{"compound": "DyMoO4Cl", "space_group": "C2/m", "system": "Mn on Mo's site", "method": "r²SCAN with HSE06 band edges", "remark": "further charges may be stable; 4f levels left out", "transition level ε(0/+1) measured from the VBM [eV]": 0.76, "transition level ε(0/+1) measured down from the CBM [eV]": 3.04, "transition level ε(-1/0) measured from the VBM [eV]": 1.61, "transition level ε(-1/0) measured down from the CBM [eV]": 2.19, "transition level ε(-2/-1) measured from the VBM [eV]": 3.41, "transition level ε(-2/-1) measured down from the CBM [eV]": 0.39}